Simulation summary

According to PBEsol, hcp zinc in P6₃/mmc has a unit cell volume of 28.33 Å³, a number of atoms in the cell of 2 and a volume per atom of 14.17 Å³.

At the PBEsol level, tetragonal Sr₂Cu₂ZnO₂S₂ in I4/mmm shows a unit cell volume (Z = 2) of 274.4 Å³.

At the r2SCAN+D4 level, Zn4SeS2Te in Cm shows a unit cell volume of 356.0 Å³ and a number of formula units Z of 2.

According to r2SCAN+D3(BJ), orthorhombic arsenic dioxide (AsO₂) in Pmna has a unit cell volume (Z = 4) of 155.4 Å³ and a volume per atom of 12.95 Å³.